Computed values

* orthorhombic Mg5Ag3 (Cmmm, no. 65): DFT-r2SCAN ΔEf -0.16 eV atom⁻¹
* tetragonal RuZnSn4 (I4/mcm, no. 140): DFT-r2SCAN mean atoms-in-molecules (AIM) basin volume for Ru 19.4 Å^3, mean atoms-in-molecules (AIM) basin volume for Zn 14.9 Å^3, mean atoms-in-molecules (AIM) basin volume for Sn 22.8 Å^3
* monoclinic BiSe2 (C2/m, no. 12): r²SCAN+D4 computed minimum vertical gap between the valence and conduction bands 1.33 eV
* hexagonal YNi3Cu2 (P6/mmm, no. 191), under biaxial strain of +1.5% in the (0001) plane: WC density of electronic states g(E) within roughly 0.2 eV on either side of the Fermi level 0.717 states/eV per atom, strain energy per atom 4.458 meV atom⁻¹, average in-plane stress (tensile positive) 3.969 GPa
* monoclinic SiC4N4H10 (C2/c, no. 15): DFT-r2SCAN ΔEf -0.22 eV atom⁻¹
* marcasite-type OsTe2, conduction-band electrons: HSE06 with spin–orbit coupling peak relaxation-time-normalized power factor at room temperature with S at least 100 μV K⁻¹ in absolute value 5.2 ×10¹⁰ W/(m K² s), peak relaxation-time-normalized power factor at 600 K with S at least 100 μV K⁻¹ in absolute value 15 ×10¹⁰ W/(m K² s)
* cubic KY3F10 (Fm-3m, no. 225): DFT-r2SCAN K-site Vzz 0.00 ×10²¹ V/m², Y-site Vzz 4.18 ×10²¹ V/m², Y-site field-gradient asymmetry parameter 0.00
* Dy3GaS6 (Cmc21): HSE06+D3 (remark: 4f moments left out) magnetic moment per atom 0.00 μ_B/atom
* cubic YCuZnAl (F-43m, no. 216): DFT-r2SCAN imaginary part of the interband dielectric function at 3 eV 16, imaginary part of the interband dielectric function at 5 eV 8.2
* monoclinic C10H10Cl2Cr2N2O6 (P2_1/c, no. 14): r²SCAN+rVV10 mh* (5° from a) 7.2 m0, hole effective mass at 5° from the c* axis 13 m0
* FeCo(110) (Pm-3m) contact to AgSbF6(110) (Ia-3): r²SCAN+rVV10 with HSE06 band edges (remark: this method failed a lab check: a barrier's change between two metals on one substrate) electron barrier height 0.859 eV, hole barrier height 2.48 eV
* tetragonal EuBi2O4Cl (P4/mmm, no. 123), T/K = 300: DFT-r2SCAN median vg (heat carriers, highest-κ direction) 1.9 km/s, median lifetime of the phonons responsible for heat conduction along the easiest heat-flow direction 13 ps
* triclinic SrAl2(P2O7)2 (P-1, no. 2): DFT-r2SCAN pressure coefficient of the band gap dE_g/dP 74.5 meV/GPa, computed band gap volume deformation potential -6.54 eV, computed volume deformation potential of the minimum direct band gap -7.33 eV, bulk modulus (K) 87.8 GPa
* rhombohedral La3SnO6(10-11) surface (R-3, no. 148), terminated by O over La: DFT-r2SCAN γ_avg 0.87 J m⁻², depth of empty surface states below the conduction band minimum 0.36 eV, mean surface stress (fxx + fyy)/2 (tension positive) 0.6 N/m
* cubic LiCr2O4 (Fd-3m, no. 227): r²SCAN+U saturation magnetic polarisation Js 0.84 T, spin polarization at the Fermi level 100 %
* Li2NbO3 (C2/m), Sb substituting for Nb, 1 in 6: SCAN+rVV10 (remark: doubtful: it includes the strain energy of another functional's geometry) substitution energy E_sub 5.05 eV
* HfZr2Al (P4/mmm): DFT-r2SCAN imaginary part of the interband dielectric function at 0.5 eV 68, imaginary part of the interband dielectric function at 0.75 eV 60, imaginary part of the interband dielectric function at 1 eV 53, imaginary part of the interband dielectric function at 1.25 eV 39, imaginary part of the interband dielectric function at 1.5 eV 32, imaginary part of the interband dielectric function at 2 eV 23
* monoclinic Cs2ThCl8 (C2/m, no. 12): r²SCAN with spin–orbit coupling valence-band spin-splitting energy 0.00 meV, k-linear spin-splitting coefficient of the valence band 0.00 eV Å, spin-orbit-induced spin splitting in the conduction band 0.00 meV, coefficient α of the linear-in-k spin splitting in the conduction band 0.00 eV Å
* V(110) (Im-3m) contact to BaZrN2(001) (P4/nmm), fit 2: r²SCAN+rVV10 with HSE06 band edges (remark: this method failed a lab check: a barrier's change between two metals on one substrate) electron barrier height 0.334 eV, hole barrier height 1.65 eV
* tetragonal PuIn (P4/mmm, no. 123): DFT-r2SCAN computed VBM–CBM gap 0.00 eV
* monoclinic Er2Mo2C3 (C2/m, no. 12): DFT-r2SCAN worst-axis ρ0λ 45.3 ×10⁻¹⁶ Ω m²
* monoclinic BeAl4S7 (C2/m, no. 12): DFT-HSE06 lattice thermal conductivity along the a axis at room temperature from the Boltzmann transport equation with HSE06 2.36 W/m·K, κph,b (300 K, HSE06 BTE) 4.69 W/m·K, lattice thermal conductivity along the c axis at room temperature (BTE, HSE06) 3.11 W/m·K, thermal-conductivity-weighted median phonon mean free path at room temperature from HSE06 BTE calculations 8.1 nm, HSE06-BTE average κ_lat at room temperature with no isotope scattering 3.36 W/m·K, four-phonon scattering fraction for heat-carrying phonons at room temperature (BTE, HSE06) 18.5 %
* tetragonal YPtAg2 (I4/mmm, no. 139): DFT-r2SCAN Fermi-level DOS projected onto Y 4d orbitals (per eV per Y atom) 0.38, Fermi-level DOS projected onto Pt 5d orbitals (per eV per Pt atom) 0.10, Fermi-level DOS projected onto Ag 4d orbitals (per eV per Ag atom) 0.042
* tetragonal VNiCuZn (P4mm, no. 99): DFT-r2SCAN d(log moment)/d(log volume) 3.84, bulk modulus (K) 157 GPa